Simulation summary

| compound | space group | system | method | remark | result |
|---|---|---|---|---|---|
| orthorhombic LiRh₂Zn₃ | #65 | - | r2SCAN meta-GGA | - | volume-normalised absorption cross-section of a small spherical particle in water over 400–700 nm 23 μm²/μm³; volume-normalised absorption cross-section of a small spherical particle in water over 700–1350 nm 6.0 μm²/μm³ |
| tetragonal Mo₂CrSi | #131 | - | r2SCAN meta-GGA | - | E_f -0.2 eV per atom |
| monoclinic Y₄SnAsSe₂ | #10 | - | r2SCAN+rVV10 | - | EFG Vzz (As) 2.19 ×10²¹ V/m²; η of the EFG at As 0.45; absolute value of the nuclear quadrupole coupling constant of arsenic 16.5 MHz; As NQR frequency ν_NQR (highest line) 8.51 MHz |
| tetragonal Ta₃Fe | #123 | - | r2SCAN meta-GGA | - | volume per atom 16 Å³ per atom |
| cubic Cu₃Sn₄O₁₂ | #204 | - | r2SCAN meta-GGA | - | crystal density 6.52 g/cm3 |
| tetragonal HfVN | #129 | - | r2SCAN meta-GGA | - | V–N nearest-neighbor distance 2.07 Å; Hf–N nearest-neighbor distance 2.25 Å |
| orthorhombic FrYCdS₃ | #63 | - | HSE06 hybrid DFT | - | computed energy gap 3.7 eV |
| ω-iron | #191 | - | DFT (PBEsol) | doubtful | lowest optical phonon frequency at Γ (imaginary shown as negative) 139.6 cm^-1 |
| cubic Ca₂BiO₄ | #227 | (111)-oriented surface, outermost layer 1.5 O (out of 4 O), subsurface Bi, from the bulk band edges | r2SCAN meta-GGA | - | surface EA 4.3 eV |
| orthorhombic La₂YBi₃ | #71 | - | r2SCAN+rVV10 | - | E_f -1.2 eV per atom |
| orthorhombic HoFeO₃ (holmium orthoferrite) | #62 | temp. 600 K | r2SCAN+U | - | a-axis phonon thermal conductivity κph 2.8 W/m·K; lattice contribution to the b-axis thermal conductivity 2.7 W/m·K; c-axis phonon thermal conductivity kph 2.9 W/m·K |
| K3Br2F | Pnma | - | r2SCAN+rVV10 | - | average QTAIM atomic volume of K 21.8 Å^3; average QTAIM atomic volume of Br 47.1 Å^3; average QTAIM atomic volume of F 18.9 Å^3 |
| trigonal TaV₂S₅Se | #156 | - | rVV10 | - | bulk modulus 50 GPa |
| monoclinic Ba₄IrI₂Br | #10 | - | r2SCAN+rVV10 | - | per-atom electron population of the occupied Br(4p) states 5.8; barycentre of the filled part of the Br 4p band referenced to the Fermi energy -6.30 eV |
| monoclinic PdGeTe₄ | #10 | - | r2SCAN+rVV10 | - | per-atom electron population of the occupied Pd(4d) states 9.1; barycentre of the filled part of the Pd 4d band referenced to the Fermi energy -3.80 eV; per-atom electron population of the occupied Ge(4s) states 1.7; barycentre of the filled part of the Ge 4s band referenced to the Fermi energy -8.33 eV; per-atom electron population of the occupied Ge(4p) states 2.5; per-atom electron population of the occupied Te(5s) states 1.9 |
| rhombohedral CaFe₂HfO₆ | #146 | - | MACE-MPA-0 (machine-learned potential) | not the ground state | single-crystal elastic constant C44 54.58 GPa; maximum zone-centre vibrational frequency of the computational cell 595.3 cm^-1; polycrystalline Poisson's ratio ν (Hill average) 0.314; isotropic aggregate VP 6.042 km s⁻¹; aggregate shear-wave velocity VS 3.147 km s⁻¹; Debye temperature from elastic wave velocities 458.8 K |
| orthorhombic BiCuSnS₄ | #74 | temp. 300 K | r2SCAN meta-GGA | - | phonon frequency at which cumulative κ_lat reaches 50% of the total 28 cm^-1; phonon frequency at which cumulative κ_lat reaches 90% of the total 99 cm^-1 |
| tetragonal Rb₃SF | #127 | - | r2SCAN+rVV10 | - | Rb–F nearest-neighbor distance 2.67 Å; Rb–S nearest-neighbor distance 3.34 Å |
| trigonal ZnAlB | #156 | - | r2SCAN meta-GGA | - | N(EF) 0.18 per eV per atom |
| tetragonal HfZr₂SiO₈ | #121 | P = 10 GPa | r2SCAN meta-GGA | - | unit cell dimension a 4.899 Å; c-axis length 10.26 Å; crystal density 6.974 g/cm3; mean nearest-neighbour (NN) spacing 1.868 Å; minimum first-shell distance around Zr 2.010 Å; maximum distance from Zr to its first-shell neighbors 2.010 Å |
| LiSr2BiO | P4/mmm | - | SG4 | - | volume per atom 23 Å³ per atom |
| monoclinic Hf₂Zr₂Zn₂In₅ | #6 | - | rVV10 | doubtful: it includes the strain energy of another functional's geometry | E_f -0.2 eV per atom |
| Zn3SSeTe | Cm | - | r2SCAN meta-GGA | - | lowest optical phonon frequency at Γ (imaginary shown as negative) 63.27 cm^-1; average electronic part of the relative permittivity 6.634; orientationally averaged refractive index in the long-wavelength limit 2.576 |
| monoclinic CoAgCu₆ | #10 | - | SevenNet-l3i5 (machine-learned potential) | - | volume per atom 13 Å³ per atom |
| orthorhombic Ru₅CuAl₆ | #71 | - | r2SCAN meta-GGA | - | computed energy gap 0.0 eV |
| La10CuAu | I4/mmm | - | DFT (PBEsol) | - | average DOS within approximately ±0.4 eV of the Fermi level 1.348 states/eV per atom; isotropic shear modulus μ (Hill approximation) 19.28 GPa; Hill Young's modulus EH 48.08 GPa; maximum zone-centre vibrational frequency of the computational cell 115.3 cm^-1; enthalpy of mixing ΔH_mix from the P4/mmm end members La₅Au and La₅Cu 2.644 meV atom⁻¹; polycrystalline Poisson's ratio ν (Hill average) 0.247 |
| orthorhombic PbZrO₃ (lead zirconate) | #32 | p-type transport | r2SCAN + spin-orbit coupling | - | absolute Seebeck coefficient S(T = 600 K) at doping level N = 1e+18 cm⁻³ 667 μV/K; absolute Seebeck coefficient S(T = 600 K) at doping level N = 1e+19 cm⁻³ 469 μV/K; absolute Seebeck coefficient S(T = 600 K) at doping level N = 1e+20 cm⁻³ 274 μV/K; absolute Seebeck coefficient S(T = 600 K) at doping level N = 1e+21 cm⁻³ 102 μV/K |
| orthorhombic BaAgScSe₃ | #63 | - | r2SCAN+rVV10 | without LO-TO splitting | maximum zone-center phonon frequency (no LO-TO splitting) 227 cm^-1 |
| monoclinic Ag₂CdGeTe₂Se₂ | #5 | +0.75% isotropic strain within the (100) plane | r2SCAN meta-GGA | - | lowest optical phonon frequency at Γ (imaginary shown as negative) 28.29 cm^-1 |
| tetragonal TaAgAl₂ | #123 | - | r2SCAN meta-GGA | - | product of resistivity and electron mean free path along the least favourable axis 19.8 ×10⁻¹⁶ Ω m² |
| cubic YNiBi(110) on a cubic Si(110) substrate | - | - | r2SCAN+rVV10 | - | separation work 2.06 J m⁻²; shortest interatomic distance across the interface 2.29 Å; dipole potential step across the interface -1.41 eV |
| monoclinic Hf₂Au₆Zn | #12 | - | r2SCAN meta-GGA | - | N_5d(EF) of Hf in states/(eV·Hf atom) 0.75; N_5d(EF) of Au in states/(eV·Au atom) 0.056; N_3d(EF) of Zn in states/(eV·Zn atom) 0.007 |